Calculated properties

Q: What does r²SCAN give for Nb$_{6}$AlTe in Pm$\bar{3}$, #200?
A: The constant-volume heat capacity at 50 K is 48.8 J/(mol K), the constant-volume heat capacity at 100 K is 124.8 J/(mol K), the constant-volume heat capacity at 200 K is 175.2 J/(mol K), the constant-volume heat capacity at 298 K is 188.0 J/(mol K), the constant-volume heat capacity at 600 K is 196.8 J/(mol K) and the constant-volume heat capacity at 1000 K is 198.4 J/(mol K).

Q: What does r²SCAN give for Hf$_{3}$B$_{4}$ in Immm, #71?
A: The constant-volume heat capacity at 50 K is 19.6 J/(mol K), the constant-volume heat capacity at 100 K is 53.2 J/(mol K), the constant-volume heat capacity at 200 K is 97.3 J/(mol K), the constant-volume heat capacity at 298 K is 126.7 J/(mol K), the constant-volume heat capacity at 600 K is 159.6 J/(mol K) and the constant-volume heat capacity at 1000 K is 168.7 J/(mol K).

Q: What does r2SCAN+rVV10 give for K$_{3}$GeSe$_{3}$ in C2/m, #12?
A: The constant-volume heat capacity at 50 K is 81.2 J/(mol K), the constant-volume heat capacity at 100 K is 132.3 J/(mol K), the constant-volume heat capacity at 200 K is 161.0 J/(mol K), the constant-volume heat capacity at 298 K is 168.0 J/(mol K), the constant-volume heat capacity at 600 K is 172.9 J/(mol K) and the constant-volume heat capacity at 1000 K is 174.3 J/(mol K).

Q: What does r2SCAN+rVV10 give for TiC$_{2}$N$_{6}$H$_{12}$F$_{6}$ in C2/m, #12?
A: The constant-volume heat capacity at 50 K is 73 J/(mol K), the constant-volume heat capacity at 100 K is 151 J/(mol K), the constant-volume heat capacity at 200 K is 256 J/(mol K), the constant-volume heat capacity at 298 K is 329 J/(mol K), the constant-volume heat capacity at 600 K is 456 J/(mol K) and the constant-volume heat capacity at 1000 K is 535 J/(mol K).